r²SCAN predicts that Er2SiO4S [Cmce, orthorhombic] has an α_e of 3.89, a stabilisation energy of the electron polaron of 221 meV, a polaron-renormalized electron effective mass of 5.1 mₑ, a valence-band Fröhlich constant of 3.05, a hole-polaron binding energy E_b of 171 meV and an average LO phonon energy of 54 meV.
r²SCAN gives Ca3GeS4 [Pmm2] an α_e of 2.68, a stabilisation energy of the electron polaron of 79 meV and an average LO phonon energy of 28 meV.
r2SCAN+rVV10 and r2SCAN gives PbC2O4 [P-1, triclinic] an α_e of 5.91, a valence-band Fröhlich constant of 5.81 and an average LO phonon energy of 34 meV.
r²SCAN predicts that cubic TiP2O7 [Pa-3, cubic] has an α_e of 3.61, a stabilisation energy of the electron polaron of 339 meV and an average LO phonon energy of 89 meV.
r²SCAN predicts that SrInAsO [P63mc, hexagonal] has an α_e of 0.556, a stabilisation energy of the electron polaron of 19 meV, a polaron-renormalized electron effective mass of 0.15 mₑ, a valence-band Fröhlich constant of 1.07 and a hole-polaron binding energy E_b of 38 meV.
r²SCAN gives CdSO4 [Cmcm, orthorhombic] an α_e of 3.51, a stabilisation energy of the electron polaron of 138 meV, a polaron-renormalized electron effective mass of 0.97 mₑ, a valence-band Fröhlich constant of 6.76 and an average LO phonon energy of 37 meV.
r²SCAN predicts that Li(H2SeO3)(HSeO3) [Pc, monoclinic] has an α_e of 4.82, a stabilisation energy of the electron polaron of 361 meV, a polaron-renormalized electron effective mass of 10 mₑ, a valence-band Fröhlich constant of 5.00, a hole-polaron binding energy E_b of 372 meV and a m* (hole polaron) of 13 mₑ.
r²SCAN predicts that α-Sr2V2O7 [P-1, triclinic] has an α_e of 13.9, a valence-band Fröhlich constant of 16.6 and an average LO phonon energy of 42 meV.
r²SCAN gives barite (BaSO4) an α_e of 4.11, a stabilisation energy of the electron polaron of 151 meV, a polaron-renormalized electron effective mass of 1.3 mₑ and an average LO phonon energy of 35 meV.
r²SCAN gives RbHoO2 [R-3m, rhombohedral] an α_e of 2.59, a stabilisation energy of the electron polaron of 157 meV, a polaron-renormalized electron effective mass of 1.0 mₑ and an average LO phonon energy of 59 meV.
r²SCAN predicts that MgZnS2 [Pna21] has an α_e of 0.741, a stabilisation energy of the electron polaron of 35 meV, a polaron-renormalized electron effective mass of 0.28 mₑ, a valence-band Fröhlich constant of 1.66, a hole-polaron binding energy E_b of 80 meV and a m* (hole polaron) of 2.2 mₑ.
r²SCAN predicts that Ba3GeO5 [P-43m, cubic] has an α_e of 2.64, a stabilisation energy of the electron polaron of 123 meV, a polaron-renormalized electron effective mass of 0.71 mₑ, a valence-band Fröhlich constant of 6.19 and an average LO phonon energy of 45 meV.
r²SCAN predicts that Ag2InAsS4 [P1, triclinic] has an α_e of 0.960, a stabilisation energy of the electron polaron of 23 meV, a polaron-renormalized electron effective mass of 0.71 mₑ, a valence-band Fröhlich constant of 1.27, a hole-polaron binding energy E_b of 31 meV and a m* (hole polaron) of 1.1 mₑ.
r²SCAN gives Ca2GeO4 [Pnma, orthorhombic] an α_e of 2.05, a stabilisation energy of the electron polaron of 139 meV, a polaron-renormalized electron effective mass of 0.70 mₑ, a valence-band Fröhlich constant of 7.03 and an average LO phonon energy of 66 meV.
r²SCAN gives grossite (CaAl4O7) an α_e of 2.38, a stabilisation energy of the electron polaron of 175 meV, a polaron-renormalized electron effective mass of 0.73 mₑ and an average LO phonon energy of 71 meV.
r²SCAN predicts that LaMgAuP2 [P3m1, trigonal] has an α_e of 0.456, a stabilisation energy of the electron polaron of 15 meV, a polaron-renormalized electron effective mass of 0.52 mₑ, a valence-band Fröhlich constant of 0.373, a hole-polaron binding energy E_b of 12 meV and a m* (hole polaron) of 0.41 mₑ.
r²SCAN gives Rb2PtH4 [P42/mnm] an α_e of 4.88, a stabilisation energy of the electron polaron of 104 meV, a polaron-renormalized electron effective mass of 3.3 mₑ and an average LO phonon energy of 20 meV.
r²SCAN predicts that LiScGe2O6 [P21/c, monoclinic] has an α_e of 2.06, a stabilisation energy of the electron polaron of 154 meV, a polaron-renormalized electron effective mass of 0.79 mₑ and an average LO phonon energy of 73 meV.
r²SCAN predicts that Li2ZnGeO4 [Pc, monoclinic] has an α_e of 1.51, a stabilisation energy of the electron polaron of 121 meV, a polaron-renormalized electron effective mass of 0.57 mₑ and an average LO phonon energy of 78 meV.
r²SCAN gives SrS4O13 [C2/c, monoclinic] an α_e of 4.42, a stabilisation energy of the electron polaron of 214 meV, a polaron-renormalized electron effective mass of 2.3 mₑ, a valence-band Fröhlich constant of 20.3 and an average LO phonon energy of 46 meV.
r²SCAN gives ordered In0.5Al0.5N [I-42d, tetragonal] an α_e of 0.475, a stabilisation energy of the electron polaron of 40 meV, a polaron-renormalized electron effective mass of 0.23 mₑ, a valence-band Fröhlich constant of 1.17, a hole-polaron binding energy E_b of 99 meV and an average LO phonon energy of 83 meV.
r²SCAN gives orthorhombic MgSiN2 [Pna21] an α_e of 0.875, a stabilisation energy of the electron polaron of 92 meV, a polaron-renormalized electron effective mass of 0.43 mₑ, a valence-band Fröhlich constant of 1.92, a hole-polaron binding energy E_b of 206 meV and a m* (hole polaron) of 2.5 mₑ.
r²SCAN predicts that NZP-type RbHf2(PO4)3 has an α_e of 5.60, a valence-band Fröhlich constant of 6.07 and an average LO phonon energy of 64 meV.
r²SCAN gives ZnTaO3 [P-1, triclinic] an α_e of 1.81, a stabilisation energy of the electron polaron of 128 meV, a polaron-renormalized electron effective mass of 0.81 mₑ, a valence-band Fröhlich constant of 2.77, a hole-polaron binding energy E_b of 194 meV and an average LO phonon energy of 69 meV.
r²SCAN predicts that BaCaSn [Pnma, orthorhombic] has an α_e of 0.563, a stabilisation energy of the electron polaron of 8.6 meV, a polaron-renormalized electron effective mass of 0.32 mₑ, a valence-band Fröhlich constant of 0.834, a hole-polaron binding energy E_b of 13 meV and a m* (hole polaron) of 0.73 mₑ.
r²SCAN gives BeSeO3·H2O [P212121, orthorhombic] an α_e of 3.80, a stabilisation energy of the electron polaron of 356 meV, a valence-band Fröhlich constant of 4.94, a hole-polaron binding energy E_b of 461 meV and an average LO phonon energy of 87 meV.
r²SCAN gives Y2Pd2O5 [P42/m] an α_e of 2.20, a stabilisation energy of the electron polaron of 103 meV, a polaron-renormalized electron effective mass of 2.4 mₑ, a valence-band Fröhlich constant of 3.01, a hole-polaron binding energy E_b of 142 meV and a m* (hole polaron) of 5.5 mₑ.
r²SCAN gives SmTiO3Cl [C2/m] an α_e of 10.1 and an average LO phonon energy of 57 meV.
r²SCAN gives ErCuS2 [Pnma, orthorhombic] an α_e of 1.40, a stabilisation energy of the electron polaron of 47 meV, a polaron-renormalized electron effective mass of 1.0 mₑ, a valence-band Fröhlich constant of 1.41, a hole-polaron binding energy E_b of 47 meV and an average LO phonon energy of 33 meV.
r²SCAN gives CuCoGeS4 [Imma, orthorhombic] an α_e of 0.201, a stabilisation energy of the electron polaron of 5.6 meV, a polaron-renormalized electron effective mass of 0.43 mₑ and an average LO phonon energy of 28 meV.
r²SCAN gives perovskite PrScO3 an α_e of 3.10, a stabilisation energy of the electron polaron of 230 meV, a polaron-renormalized electron effective mass of 3.5 mₑ and an average LO phonon energy of 71 meV.
r²SCAN gives BaYSi4N7 [P63mc] an α_e of 1.23, a stabilisation energy of the electron polaron of 94 meV, a polaron-renormalized electron effective mass of 0.61 mₑ, a valence-band Fröhlich constant of 2.74, a hole-polaron binding energy E_b of 213 meV and an average LO phonon energy of 75 meV.